Simulation summary

## β-Si$_3$N$_4$ (No. 176), cerium substituting for silicon (CeSi)
r2SCAN with HSE06 band edges results
remark: further charges may be stable
zero-phonon transition energy for hole capture by the q = -1 defect: 3.34 eV
reorganization energy for hole capture by the q = -1 defect: 0.60 eV
average vibrational quantum for hole capture by a center of charge -1: 101 meV
HR factor S, lower limit (h⁺ capture, charge state -1): 6.0
classical hole capture barrier from the configuration coordinate diagram (initial charge -1): 3.11 eV
emission maximum assuming radiative hole capture by a center of charge -1: 2.74 eV

## Ga$_2$Al$_2$As$_2$O$_9$ (No. 55), vanadium substituting for arsenic
r2SCAN with HSE06 band edges results
zero-phonon line (ZPL) for electron capture at q = +1: 3.23 eV
structural relaxation energy after a defect of charge +1 captures an electron: 1.19 eV
mean phonon energy E$_{ph}$ for capture of an electron by the +1 charge state: 82 meV
lower limit of the Huang-Rhys parameter for electron capture at q = +1: 14.5
photoluminescence peak energy for radiative recombination of a conduction-band electron with the defect in charge state +1: 2.04 eV

## alpha-CaAlF$_5$ (No. 15), titanium substituting for aluminum (TiAl)
r2SCAN with HSE06 band edges results
zero-phonon transition energy for hole capture by the q = 0 defect: 4.92 eV
reorganization energy for hole capture by the q = 0 defect: 1.69 eV
average vibrational quantum for hole capture by a center of charge 0: 71 meV
HR factor S, lower limit (h⁺ capture, charge state 0): 23.9
emission maximum assuming radiative hole capture by a center of charge 0: 3.23 eV

## Sr2TeF2 (I4/mmm), interstitial F
r2SCAN with HSE06 band edges results
zero-phonon line (ZPL) for electron capture at q = 0: 2.37 eV
structural relaxation energy after a defect of charge 0 captures an electron: 0.97 eV
mean phonon energy E$_{ph}$ for capture of an electron by the 0 charge state: 34 meV
lower limit of the Huang-Rhys parameter for electron capture at q = 0: 28.1
classical barrier for nonradiative electron capture in the 0 charge state: 0.51 eV
photoluminescence peak energy for radiative recombination of a conduction-band electron with the defect in charge state 0: 1.40 eV

## ordered In$_{0.25}$Al$_{0.75}$P (No. 215), vacant phosphorus site (VP)
HSE results
zero-phonon transition energy for hole capture by the q = 0 defect: 1.70 eV
reorganization energy for hole capture by the q = 0 defect: 0.43 eV
average vibrational quantum for hole capture by a center of charge 0: 27 meV
HR factor S, lower limit (h⁺ capture, charge state 0): 15.8
classical hole capture barrier from the configuration coordinate diagram (initial charge 0): 0.92 eV
emission maximum assuming radiative hole capture by a center of charge 0: 1.27 eV

## KTbS2 (R-3m), N on S's site
r2SCAN+rVV10 with HSE06 band edges results
zero-phonon line (ZPL) for electron capture at q = 0: 2.33 eV
structural relaxation energy after a defect of charge 0 captures an electron: 0.70 eV
mean phonon energy E$_{ph}$ for capture of an electron by the 0 charge state: 27 meV
lower limit of the Huang-Rhys parameter for electron capture at q = 0: 26.2
classical barrier for nonradiative electron capture in the 0 charge state: 0.96 eV
photoluminescence peak energy for radiative recombination of a conduction-band electron with the defect in charge state 0: 1.63 eV

## Ti3Sn7O20 (Cmmm), interstitial H
r2SCAN with HSE06 band edges results
remark: further charges may be stable
zero-phonon transition energy for hole capture by the q = 0 defect: 3.18 eV
reorganization energy for hole capture by the q = 0 defect: 0.70 eV
average vibrational quantum for hole capture by a center of charge 0: 82 meV
HR factor S, lower limit (h⁺ capture, charge state 0): 8.5
classical hole capture barrier from the configuration coordinate diagram (initial charge 0): 2.20 eV
emission maximum assuming radiative hole capture by a center of charge 0: 2.48 eV

## double perovskite La$_2$MgTiO$_6$, fluorine substituting for oxygen (FO), on the 4e position, fractional coordinates 0.33, 0.22, 0.04
r2SCAN with HSE06 band edges results
remark: further charges may be stable
zero-phonon transition energy for hole capture by the q = 0 defect: 4.10 eV
reorganization energy for hole capture by the q = 0 defect: 0.97 eV
average vibrational quantum for hole capture by a center of charge 0: 69 meV
HR factor S, lower limit (h⁺ capture, charge state 0): 13.9
classical hole capture barrier from the configuration coordinate diagram (initial charge 0): 2.54 eV
emission maximum assuming radiative hole capture by a center of charge 0: 3.14 eV

## Ta$_2$O$_5$ (No. 8), molybdenum substituting for tantalum (MoTa), crystallographic site 2a located at 0.48, 0, 0.45
r2SCAN with HSE06 band edges results
remark: further charges may be stable
zero-phonon transition energy for hole capture by the q = 0 defect: 3.06 eV
reorganization energy for hole capture by the q = 0 defect: 1.02 eV
average vibrational quantum for hole capture by a center of charge 0: 72 meV
HR factor S, lower limit (h⁺ capture, charge state 0): 14.2
classical hole capture barrier from the configuration coordinate diagram (initial charge 0): 1.03 eV
emission maximum assuming radiative hole capture by a center of charge 0: 2.04 eV

## NaGaO2 (Pna21), Mg on Ga's site
r2SCAN with HSE06 band edges results
remark: further charges may be stable
zero-phonon line (ZPL) for electron capture at q = 0: 2.59 eV
structural relaxation energy after a defect of charge 0 captures an electron: 1.05 eV
mean phonon energy E$_{ph}$ for capture of an electron by the 0 charge state: 54 meV
lower limit of the Huang-Rhys parameter for electron capture at q = 0: 19.4
classical barrier for nonradiative electron capture in the 0 charge state: 0.56 eV
photoluminescence peak energy for radiative recombination of a conduction-band electron with the defect in charge state 0: 1.54 eV

## Ba$_2$Sc$_2$(B$_2$O$_5$)(BO$_3$)$_2$ (No. 15), barium on the scandium site (BaSc), crystallographic site 4a located at 0, 0, 0
r2SCAN with HSE06 band edges results
remark: further charges may be stable
zero-phonon line (ZPL) for electron capture at q = 0: 4.12 eV
structural relaxation energy after a defect of charge 0 captures an electron: 1.24 eV
mean phonon energy E$_{ph}$ for capture of an electron by the 0 charge state: 84 meV
classical barrier for nonradiative electron capture in the 0 charge state: 1.68 eV
photoluminescence peak energy for radiative recombination of a conduction-band electron with the defect in charge state 0: 2.88 eV
full width at half maximum of the emission band at 300 K for electron capture at charge 0: 0.79 eV

## ordered GaSb$_{0.125}$As$_{0.875}$ (No. 216), antimony on the gallium site (SbGa), on the 16e position, fractional coordinates 0.62, 0.62, 0.62
DD-RSH-CAM results
remark: further charges may be stable
zero-phonon transition energy for hole capture by the q = +1 defect: 0.57 eV
reorganization energy for hole capture by the q = +1 defect: 0.19 eV
average vibrational quantum for hole capture by a center of charge +1: 22 meV
HR factor S, lower limit (h⁺ capture, charge state +1): 8.7
classical hole capture barrier from the configuration coordinate diagram (initial charge +1): 0.18 eV
emission maximum assuming radiative hole capture by a center of charge +1: 0.37 eV

## BiF$_5$ (No. 87), zirconium substituting for bismuth (ZrBi)
r2SCAN+rVV10 with HSE06 band edges results
zero-phonon transition energy for hole capture by the q = -1 defect: 2.79 eV

## dehydroxylated pyrophyllite (Al$_2$Si$_4$O$_{11}$), boron substituting for silicon (BSi), 2i position, fractional coordinates 0.23, 0.51, 0.7
r2SCAN+rVV10 with HSE06 band edges results
remark: further charges may be stable
zero-phonon line (ZPL) for electron capture at q = 0: 4.00 eV
structural relaxation energy after a defect of charge 0 captures an electron: 1.26 eV
mean phonon energy E$_{ph}$ for capture of an electron by the 0 charge state: 81 meV
lower limit of the Huang-Rhys parameter for electron capture at q = 0: 15.6
classical barrier for nonradiative electron capture in the 0 charge state: 1.48 eV
photoluminescence peak energy for radiative recombination of a conduction-band electron with the defect in charge state 0: 2.74 eV

## pyrochlore Tm$_2$Ti$_2$O$_7$, titanium on the thulium site (TiTm)
r2SCAN with HSE06 band edges results
remark: further charges may be stable
zero-phonon transition energy for hole capture by the q = 0 defect: 3.44 eV
reorganization energy for hole capture by the q = 0 defect: 0.95 eV
average vibrational quantum for hole capture by a center of charge 0: 71 meV
HR factor S, lower limit (h⁺ capture, charge state 0): 13.3
classical hole capture barrier from the configuration coordinate diagram (initial charge 0): 1.64 eV
emission maximum assuming radiative hole capture by a center of charge 0: 2.49 eV

## RbDyO$_2$ (No. 166), vacant oxygen site (VO)
r2SCAN with HSE06 band edges results
remark: further charges may be stable
zero-phonon transition energy for hole capture by the q = +1 defect: 2.67 eV
reorganization energy for hole capture by the q = +1 defect: 0.80 eV
average vibrational quantum for hole capture by a center of charge +1: 43 meV
HR factor S, lower limit (h⁺ capture, charge state +1): 18.8
classical hole capture barrier from the configuration coordinate diagram (initial charge +1): 1.09 eV
emission maximum assuming radiative hole capture by a center of charge +1: 1.87 eV

## BaMg$_3$(CO$_3$)$_4$ (No. 155), fluorine substituting for oxygen (FO), on the 9e position, fractional coordinates 0.87, 0, 0.5
r2SCAN with HSE06 band edges results
zero-phonon transition energy for hole capture by the q = 0 defect: 3.49 eV
reorganization energy for hole capture by the q = 0 defect: 2.66 eV
average vibrational quantum for hole capture by a center of charge 0: 73 meV
classical hole capture barrier from the configuration coordinate diagram (initial charge 0): 0.07 eV

## Ga$_3$Al$_2$P$_3$S$_3$ (No. 25), silicon substituting for gallium (SiGa), crystallographic site 1a located at 0, 0, 0
r2SCAN with HSE06 band edges results
remark: further charges may be stable
zero-phonon transition energy for hole capture by the q = -1 defect: 2.46 eV
reorganization energy for hole capture by the q = -1 defect: 1.18 eV
average vibrational quantum for hole capture by a center of charge -1: 21 meV
HR factor S, lower limit (h⁺ capture, charge state -1): 56.4
classical hole capture barrier from the configuration coordinate diagram (initial charge -1): 0.35 eV
emission maximum assuming radiative hole capture by a center of charge -1: 1.28 eV

## α-quartz SiO$_2$ (No. 154), zinc interstitial (Zn$_{\mathrm{i}}$)
HSE results
remark: further charges may be stable
zero-phonon transition energy for hole capture by the q = +1 defect: 4.57 eV
reorganization energy for hole capture by the q = +1 defect: 1.99 eV
emission maximum assuming radiative hole capture by a center of charge +1: 2.58 eV
PL FWHM (300 K, hole capture, initial charge +1): 0.89 eV

## rhombohedral Bi2Se3 (R-3m), interstitial Se
r2SCAN+rVV10 with HSE06 band edges results
zero-phonon line (ZPL) for electron capture at q = +2: 0.42 eV
structural relaxation energy after a defect of charge +2 captures an electron: 0.54 eV
mean phonon energy E$_{ph}$ for capture of an electron by the +2 charge state: 15 meV
lower limit of the Huang-Rhys parameter for electron capture at q = +2: 34.6
classical barrier for nonradiative electron capture in the +2 charge state: 0.01 eV

## sulvanite Cu$_3$NbS$_4$ (No. 215), vacant sulfur site (VS)
r2SCAN with HSE06 band edges results
remark: further charges may be stable
zero-phonon line (ZPL) for electron capture at q = +1: 1.36 eV
structural relaxation energy after a defect of charge +1 captures an electron: 0.35 eV
mean phonon energy E$_{ph}$ for capture of an electron by the +1 charge state: 14 meV
photoluminescence peak energy for radiative recombination of a conduction-band electron with the defect in charge state +1: 1.01 eV

## ZrF$_4$ (No. 14), native zirconium interstitial (Zr$_{\mathrm{i}}$)
r2SCAN with HSE06 band edges results
remark: further charges may be stable
zero-phonon transition energy for hole capture by the q = +2 defect: 5.58 eV
reorganization energy for hole capture by the q = +2 defect: 1.41 eV
emission maximum assuming radiative hole capture by a center of charge +2: 4.17 eV
PL FWHM (300 K, hole capture, initial charge +2): 0.73 eV

## scheelite-type CaMoO$_4$ (No. 88), vacant oxygen site (VO)
HSE results
remark: further charges may be stable
zero-phonon line (ZPL) for electron capture at q = +2: 2.60 eV
structural relaxation energy after a defect of charge +2 captures an electron: 1.34 eV
mean phonon energy E$_{ph}$ for capture of an electron by the +2 charge state: 66 meV
lower limit of the Huang-Rhys parameter for electron capture at q = +2: 20.4
classical barrier for nonradiative electron capture in the +2 charge state: 0.29 eV
photoluminescence peak energy for radiative recombination of a conduction-band electron with the defect in charge state +2: 1.26 eV

## Ca$_2$Ge (No. 225), lithium substituting for calcium (LiCa)
r2SCAN with HSE06 band edges results
zero-phonon line (ZPL) for electron capture at q = 0: 0.67 eV
structural relaxation energy after a defect of charge 0 captures an electron: 0.06 eV
photoluminescence peak energy for radiative recombination of a conduction-band electron with the defect in charge state 0: 0.61 eV
full width at half maximum of the emission band at 300 K for electron capture at charge 0: 0.14 eV

## Tb$_3$ONSe$_2$ (No. 12), vacant nitrogen site (VN)
r2SCAN with HSE06 band edges results
remark: further charges may be stable
zero-phonon transition energy for hole capture by the q = +1 defect: 1.76 eV
reorganization energy for hole capture by the q = +1 defect: 0.37 eV
average vibrational quantum for hole capture by a center of charge +1: 31 meV
HR factor S, lower limit (h⁺ capture, charge state +1): 12.3
classical hole capture barrier from the configuration coordinate diagram (initial charge +1): 1.29 eV
emission maximum assuming radiative hole capture by a center of charge +1: 1.39 eV

## BeCN2 (I-4m2), Fe on Be's site
r2SCAN with HSE06 band edges results
remark: further charges may be stable
zero-phonon transition energy for hole capture by the q = -1 defect: 3.44 eV
reorganization energy for hole capture by the q = -1 defect: 0.33 eV
emission maximum assuming radiative hole capture by a center of charge -1: 3.11 eV
PL FWHM (300 K, hole capture, initial charge -1): 0.31 eV

## NaP$_{15}$ (No. 2), oxygen substituting for phosphorus (OP), 2i position, fractional coordinates 0.11, 0.91, 0.35
r2SCAN+rVV10 with HSE06 band edges results
zero-phonon transition energy for hole capture by the q = 0 defect: 1.30 eV
classical hole capture barrier from the configuration coordinate diagram (initial charge 0): 0.01 eV

## ordered Mg$_{0.5}$Zn$_{0.5}$Se (No. 122), native selenium interstitial (Se$_{\mathrm{i}}$)
r2SCAN+rVV10 with HSE06 band edges results
zero-phonon line (ZPL) for electron capture at q = +1: 2.73 eV
structural relaxation energy after a defect of charge +1 captures an electron: 0.34 eV
mean phonon energy E$_{ph}$ for capture of an electron by the +1 charge state: 28 meV
lower limit of the Huang-Rhys parameter for electron capture at q = +1: 12.3
classical barrier for nonradiative electron capture in the +1 charge state: 4.21 eV
photoluminescence peak energy for radiative recombination of a conduction-band electron with the defect in charge state +1: 2.39 eV

## pyrochlore Sc$_2$Si$_2$O$_7$ (No. 227), magnesium substituting for scandium (MgSc)
r2SCAN with HSE06 band edges results
remark: further charges may be stable
zero-phonon line (ZPL) for electron capture at q = 0: 4.71 eV
structural relaxation energy after a defect of charge 0 captures an electron: 1.23 eV
mean phonon energy E$_{ph}$ for capture of an electron by the 0 charge state: 76 meV
lower limit of the Huang-Rhys parameter for electron capture at q = 0: 16.2
classical barrier for nonradiative electron capture in the 0 charge state: 2.48 eV
photoluminescence peak energy for radiative recombination of a conduction-band electron with the defect in charge state 0: 3.48 eV

## ordered CdTe$_{0.25}$Se$_{0.75}$ (No. 25), native tellurium interstitial (Te$_{\mathrm{i}}$)
r2SCAN+rVV10 with HSE06 band edges results
remark: further charges may be stable
zero-phonon line (ZPL) for electron capture at q = +2: 0.70 eV
structural relaxation energy after a defect of charge +2 captures an electron: 0.72 eV
mean phonon energy E$_{ph}$ for capture of an electron by the +2 charge state: 11 meV
lower limit of the Huang-Rhys parameter for electron capture at q = +2: 67.7
classical barrier for nonradiative electron capture in the +2 charge state: 0.00 eV

## Li$_2$CdSiS$_4$ (No. 31), nitrogen substituting for sulfur (NS), crystallographic site 2a located at 0, 0.69, 0.34
r2SCAN with HSE06 band edges results
remark: further charges may be stable
zero-phonon line (ZPL) for electron capture at q = 0: 2.60 eV
structural relaxation energy after a defect of charge 0 captures an electron: 0.71 eV
mean phonon energy E$_{ph}$ for capture of an electron by the 0 charge state: 52 meV
lower limit of the Huang-Rhys parameter for electron capture at q = 0: 13.8
classical barrier for nonradiative electron capture in the 0 charge state: 1.24 eV
photoluminescence peak energy for radiative recombination of a conduction-band electron with the defect in charge state 0: 1.88 eV

## ringwoodite (Mg$_2$SiO$_4$), vacant magnesium site (VMg)
r2SCAN with HSE06 band edges results
zero-phonon line (ZPL) for electron capture at q = -1: 4.26 eV
structural relaxation energy after a defect of charge -1 captures an electron: 1.35 eV
mean phonon energy E$_{ph}$ for capture of an electron by the -1 charge state: 83 meV
lower limit of the Huang-Rhys parameter for electron capture at q = -1: 16.4
classical barrier for nonradiative electron capture in the -1 charge state: 1.57 eV
photoluminescence peak energy for radiative recombination of a conduction-band electron with the defect in charge state -1: 2.91 eV